Computed values

Task: estimate the r²SCAN+U result for K2Fe(SO4)2·2H2O (space group P-1).
Answer: energy of formation -1.66 eV/atom

Q: What does r²SCAN-L give for TiVC (space group Cmmm) (remark: doubtful: it includes the strain energy of another functional's geometry)?
A: The energy of formation is -0.64 eV/atom.

Q: What does r²SCAN+U give for CrNpMoO6 (space group P-31c)?
A: The energy of formation is -2.48 eV/atom.

Q: What does r²SCAN+rVV10 give for NiSi2S5 (space group Cmcm)?
A: The energy of formation is -0.67 eV/atom.

Task: estimate the r²SCAN+rVV10 result for C4H6N3NaO6 (space group P21/c).
Answer: energy of formation -0.82 eV/atom

Q: What does DFT-HSE06 give for AlGaSi2O6 (space group P31m)?
A: The energy of formation is -2.58 eV/atom.

Task: estimate the r²SCAN+rVV10 result for PbO (space group Cmce).
Answer: energy of formation -1.24 eV/atom
In experiments on PbO (phase not stated), the formation enthalpy is -217.32 kJ/mol (298.15 K).

Q: What does WC give for Al3P2Sb (space group P-4m2) (remark: doubtful: it includes the strain energy of another functional's geometry)?
A: The energy of formation is -0.39 eV/atom.

Task: estimate the r²SCAN+U result for MgCo4O8 (space group C2).
Answer: energy of formation -1.33 eV/atom

Task: estimate the r²SCAN+U result for Fe2O(AsO4) (space group Pnma).
Answer: energy of formation -1.57 eV/atom

Q: What does AM05 give for Ag2CuAu2 (space group I4mm)?
A: The energy of formation is -0.01 eV/atom.

Task: estimate the DFT-r2SCAN result for CaMgF4 (space group P4/nbm).
Answer: energy of formation -3.98 eV/atom

Task: estimate the DFT-PBEsol result for La2AgMg (space group Amm2).
Answer: energy of formation -0.10 eV/atom

Task: estimate the DFT-r2SCAN result for Y3NiIn3Ge2 (space group P-62m).
Answer: energy of formation -0.71 eV/atom

Task: estimate the PET-OMat-S (machine-learned potential) result for Cr2NiCu (space group P4/mmm).
Answer: energy of formation 0.18 eV/atom

Task: estimate the r²SCAN+rVV10 result for TiNb2Te (space group P4/nmm).
Answer: energy of formation -0.37 eV/atom

Q: What does WC give for Cu2GaFeTe4 (space group I-4) (remark: doubtful: it includes the strain energy of another functional's geometry)?
A: The energy of formation is 0.05 eV/atom.

Task: estimate the vdW-DF3-opt2 result for alpha-ThSi2-type LaSi2 (space group I41/amd).
Answer: energy of formation -0.68 eV/atom
In the lab, LaSi2 (I41/amd) shows a formation enthalpy of -44.4 kcal/mol, or -0.642 eV/atom (298 K).

Task: estimate the DFT-r2SCAN result for Y3Pd8In (space group R3m).
Answer: energy of formation -0.76 eV/atom

Q: What does DFT (LDA) give for TaIr (space group I41/amd)?
A: The energy of formation is -0.50 eV/atom.

Task: estimate the DFT-PBEsol result for Pt2PdZn4 (space group I4/mmm).
Answer: energy of formation -0.47 eV/atom

Task: estimate the r²SCAN+rVV10 result for C3H4N2O2 (space group C2/c).
Answer: energy of formation -0.53 eV/atom

Q: What does DFT-r2SCAN give for Hf2NbMn3 (space group Amm2)?
A: The energy of formation is -0.10 eV/atom.

Q: What does PET-MAD-S 1.6 (machine-learned potential) give for MgHg4S4Se (space group Imm2)?
A: The energy of formation is -0.51 eV/atom.

Q: What does DFT-r2SCAN give for CsInO2 (space group R-3m)?
A: The energy of formation is -1.64 eV/atom.

Task: estimate the DFT-r2SCAN result for DyPdTl (space group P-62m).
Answer: energy of formation -0.74 eV/atom

Task: estimate the r²SCAN+rVV10 result for C13H12ClNO3S (space group P-1).
Answer: energy of formation -0.19 eV/atom

Q: What does DFT-r2SCAN give for Sc12Ni6Ga (space group Im-3)?
A: The energy of formation is -0.38 eV/atom.

Q: What does r²SCAN+rVV10 give for NbHSe2 (space group R3m)?
A: The energy of formation is -0.88 eV/atom.

Q: What does r²SCAN+rVV10 give for Y4FeAs4O (space group I4mm)?
A: The energy of formation is -1.85 eV/atom.

Q: What does DFT-r2SCAN give for ScAm6O12 (space group R-3)?
A: The energy of formation is -3.27 eV/atom.

Task: estimate the DFT-HSE06 result for Mg2RuAl (space group P63/mmc) (remark: doubtful: it includes the strain energy of another functional's geometry).
Answer: energy of formation -0.25 eV/atom